{"formula": "Ba₃Sb₂O₈", "sg": "R3̄m, no. 166", "xc": "DFT-HSE06", "clamped-ion dielectric permittivity ε(∞)": 3.34, "optical index n": 1.83, "optical anisotropy Δn": 0.043, "sub-bandgap reflectance": 0.086, "high-frequency polarizability α_∞ [Å³ per formula unit]": 23.9}
{"formula": "ZrSiO4", "sg": "I41/amd", "xc": "DFT (LDA)", "clamped-ion dielectric permittivity ε(∞)": 4.16, "measured": "electronic permittivity 3.84 (zircon, above 10^12 Hz)"}
{"formula": "Ba₄CaS₅", "sg": "R3̄m, no. 166", "xc": "r²SCAN and r²SCAN+rVV10", "clamped-ion dielectric permittivity ε(∞)": 4.50, "ionic contribution to the dielectric constant": 8.03, "optical index n": 2.12, "optical anisotropy Δn": 0.008, "sub-bandgap reflectance": 0.129, "high-frequency polarizability α_∞ [Å³ per formula unit]": 39.3}
{"formula": "Mg₂AuInSe₄", "sg": "I4̄2m, no. 121", "xc": "r²SCAN and r²SCAN+rVV10", "remark": "has imaginary modes", "clamped-ion dielectric permittivity ε(∞)": 6.63, "optical index n": 2.57, "optical anisotropy Δn": 0.124, "sub-bandgap reflectance": 0.194, "high-frequency polarizability α_∞ [Å³ per formula unit]": 33.1, "wavenumber of the highest-lying longitudinal polar phonon [1/cm]": 316}
{"formula": "MgTaF₆", "sg": "C2/m, no. 12", "xc": "r²SCAN and HSE06", "remark": "has imaginary modes", "clamped-ion dielectric permittivity ε(∞)": 2.03, "ionic contribution to the dielectric constant": 3.37, "optical index n": 1.43, "optical anisotropy Δn": 0.003, "sub-bandgap reflectance": 0.031, "high-frequency polarizability α_∞ [Å³ per formula unit]": 7.09}
{"formula": "Sr₅(AsO₄)₃Cl", "sg": "P6₃/m, no. 176", "xc": "DFT-HSE06", "clamped-ion dielectric permittivity ε(∞)": 2.89, "optical index n": 1.70, "optical anisotropy Δn": 0.001, "sub-bandgap reflectance": 0.067, "high-frequency polarizability α_∞ [Å³ per formula unit]": 30.4}
{"formula": "Ag₂RuF₆", "sg": "P4₂/mnm, no. 136", "xc": "DFT-HSE06", "clamped-ion dielectric permittivity ε(∞)": 2.82, "optical index n": 1.68, "optical anisotropy Δn": 0.004, "sub-bandgap reflectance": 0.064, "high-frequency polarizability α_∞ [Å³ per formula unit]": 12.7}
{"formula": "genthelvite (Zn₄Be₃Si₃O₁₂S)", "xc": "DFT-r2SCAN", "clamped-ion dielectric permittivity ε(∞)": 3.07, "ionic contribution to the dielectric constant": 3.32, "optical index n": 1.75, "optical anisotropy Δn": 0.000, "sub-bandgap reflectance": 0.075, "high-frequency polarizability α_∞ [Å³ per formula unit]": 25.9}
{"formula": "Ba₄OCl₆", "sg": "P6₃mc, no. 186", "xc": "r²SCAN and r²SCAN+rVV10", "clamped-ion dielectric permittivity ε(∞)": 3.00, "ionic contribution to the dielectric constant": 4.65, "optical index n": 1.73, "optical anisotropy Δn": 0.005, "sub-bandgap reflectance": 0.072, "high-frequency polarizability α_∞ [Å³ per formula unit]": 30.8}
{"formula": "YOF", "sg": "Fddd", "xc": "DFT-r2SCAN", "remark": "has imaginary modes", "clamped-ion dielectric permittivity ε(∞)": 3.06, "optical index n": 1.75, "optical anisotropy Δn": 0.046, "sub-bandgap reflectance": 0.074, "high-frequency polarizability α_∞ [Å³ per formula unit]": 4.20, "wavenumber of the highest-lying longitudinal polar phonon [1/cm]": 609, "measured": "YOF (orthorhombic): refractive index 1.76 (at 589 nm)"}
{"formula": "Y₆Al₂SiS₁₄", "sg": "P3, no. 143", "xc": "DFT-HSE06", "clamped-ion dielectric permittivity ε(∞)": 6.07, "optical index n": 2.46, "optical anisotropy Δn": 0.023, "sub-bandgap reflectance": 0.178, "high-frequency polarizability α_∞ [Å³ per formula unit]": 72.4}
{"formula": "CsVHP3O10", "sg": "C2/c", "xc": "DFT-HSE06", "clamped-ion dielectric permittivity ε(∞)": 2.57, "optical index n": 1.60, "optical anisotropy Δn": 0.051, "sub-bandgap reflectance": 0.054, "high-frequency polarizability α_∞ [Å³ per formula unit]": 18.5}
{"formula": "Ba2YGaS5", "sg": "Cmc21", "xc": "r²SCAN and r²SCAN+rVV10", "clamped-ion dielectric permittivity ε(∞)": 5.12, "ionic contribution to the dielectric constant": 6.72, "optical index n": 2.26, "optical anisotropy Δn": 0.102, "sub-bandgap reflectance": 0.150, "high-frequency polarizability α_∞ [Å³ per formula unit]": 32.3}
{"formula": "Y3CuSiSe7", "sg": "P63", "xc": "DFT-HSE06", "clamped-ion dielectric permittivity ε(∞)": 7.56, "optical index n": 2.75, "optical anisotropy Δn": 0.047, "sub-bandgap reflectance": 0.218, "high-frequency polarizability α_∞ [Å³ per formula unit]": 45.5}
{"formula": "4H-CdBr₂", "xc": "DFT-HSE06", "clamped-ion dielectric permittivity ε(∞)": 3.78, "optical index n": 1.94, "optical anisotropy Δn": 0.151, "sub-bandgap reflectance": 0.103, "high-frequency polarizability α_∞ [Å³ per formula unit]": 9.90, "measured": "CdBr2 (R-3m): refractive index 1.866 (at 589 nm, least principal value)"}
{"formula": "CaIn2P2", "sg": "P63/mmc", "xc": "DFT-r2SCAN", "clamped-ion dielectric permittivity ε(∞)": 10.1, "ionic contribution to the dielectric constant": 6.96, "optical index n": 3.18, "optical anisotropy Δn": 0.145, "sub-bandgap reflectance": 0.272, "high-frequency polarizability α_∞ [Å³ per formula unit]": 22.3}